Within DFT-r2SCAN, monoclinic Mo3W2Ta2 [No. 12] is found to have a unit cell volume (Z = 2) of 228.8 Å³ and a volume per atom of 16.34 Å³.
Within PET-OMat-S (machine-learned potential), orthorhombic Au2Rb2Se3S [No. 38] is found to have a cell volume of 488.9 Å³ and a number of formula units Z of 2.
orthorhombic MnCsN2 [No. 64] was studied in DFT-r2SCAN, where its conventional cell volume (Z = 8) equals 606.7 Å³.
trigonal GaScYN3 [No. 156] was studied in PET-MAD-S 1.6 (machine-learned potential), where its volume of the conventional unit cell (6 atoms) equals 70.28 Å³.
cubic AlRuCoHf [No. 216] was studied in DFT-r2SCAN, where its unit cell volume (Z = 4) equals 228.3 Å³.
Within DFT-r2SCAN, AlTaO4 [P-4m2] is found to have a unit cell volume (Z = 1) of 58.90 Å³.
Within DFT-r2SCAN, orthorhombic LaBaSi2 [No. 63] is found to have a unit-cell volume (16 atoms) of 474.9 Å³.
Within DFT-PBEsol, Ti3P-type Ta3Si is found to have a unit cell volume (32 atoms) of 529.0 Å³.
Within DFT-HSE06, orthorhombic Mg4SeSTe2 [No. 40] is found to have a volume of the conventional unit cell of 918.8 Å³ and a number of formula units Z of 4.
Within r²SCAN+rVV10, tetragonal Mn4KAsSe3 [No. 107] is found to have a unit-cell volume of 418.7 Å³ and a number of atoms in the cell of 18.
Within SCAN+rVV10, tetragonal Ni2CoMn [No. 123] (remark: doubtful: it relaxed to a cell whose proportions differ from the given one's by over 8%) is found to have a cell volume (4 atoms) of 44.85 Å³.
tetragonal ThSrSb [No. 139] was studied in r²SCAN+rVV10, where its cell volume (Z = 4) equals 400.4 Å³.
Within r²SCAN+U+rVV10, orthorhombic CuLuO3 [No. 57] is found to have a volume of the unit cell (Z = 4) of 228.6 Å³.
Within HSEsol, monoclinic Ba23HgSb8B8O24 [No. 8] is found to have a unit cell volume of 3087 Å³ and a number of atoms in the cell of 128.
rhombohedral MgAsTe2Br [No. 166] was studied in rev-vdW-DF2, where its unit cell volume (hexagonal axes, 30 atoms) equals 836.4 Å³.
Within DFT-r2SCAN, monoclinic InCaO2Cl [No. 12] is found to have a cell volume (20 atoms) of 363.4 Å³.
orthorhombic C6H8FNO2 [No. 19] was studied in r²SCAN+rVV10, where its cell volume V equals 560.9 Å³, its number of formula units Z equals 4 and its volume per atom equals 7.790 Å³.
Within DFT-r2SCAN, Co2Pt3Ni [P-3m1] is found to have a cell volume V of 160.2 Å³ and a number of formula units Z of 2.
KPaCl6 [F-43m] was studied in r²SCAN+rVV10, where its unit-cell volume (32 atoms) equals 1048 Å³.
SiSn [P3m1] was studied in GFN1-xTB (tight binding), where its conventional cell volume equals 217.8 Å³ and its number of atoms in the cell equals 8.
orthorhombic Bi2MgBa2 [No. 36] was studied in PET-MAD-S 1.6 (machine-learned potential), where its volume of the conventional unit cell equals 814.7 Å³ and its number of atoms in the cell equals 20.
monoclinic V3SrNa2O9 [No. 14] was studied in r²SCAN+U, where its cell volume equals 804.6 Å³ and its number of formula units Z equals 4.
Within r²SCANh, rhombohedral barium zirconium borate (BaZr(BO3)2) [No. 166] is found to have a cell volume V (hexagonal axes, 30 atoms) of 391.5 Å³.
Within DFT-PBEsol, cubic perovskite NiTlF3 is found to have a cell volume V (5 atoms) of 66.34 Å³.
Zr3TaSe8 [R-3m] was studied in r²SCAN+rVV10, where its unit-cell volume (hexagonal axes, 36 atoms) equals 906.3 Å³ and its volume per atom equals 25.18 Å³.
Within PET-OMAD-S (machine-learned potential), orthorhombic BiAsS [No. 62] is found to have a volume of the conventional unit cell (Z = 4) of 282.9 Å³.
tetragonal CaK2SiO4 [No. 82] was studied in DFT-r2SCAN, where its cell volume equals 264.0 Å³, its number of atoms in the cell equals 16 and its volume per atom equals 16.50 Å³.
antiferrodistortive strontium titanate was studied in rigid-ion Morse (force field) (remark: doubtful), where its conventional cell volume equals 241.4 Å³ and its number of atoms in the cell equals 20.
Within DFT-HSE06, trigonal NbHfZrN3 [No. 156] is found to have a conventional cell volume of 67.82 Å³ and a number of formula units Z of 1.
Within DFT-r2SCAN, tetragonal Ga4AgCu3Ca2 [No. 115] is found to have a unit cell volume of 180.5 Å³ and a number of atoms in the cell of 10.
Ni2CoInSb [P3m1] was studied in WC, where its volume of the conventional unit cell equals 76.69 Å³ and its number of atoms in the cell equals 5.
Within HSEsol, iridarsenite (IrAs2) [P21/c] is found to have a cell volume V (12 atoms) of 204.2 Å³.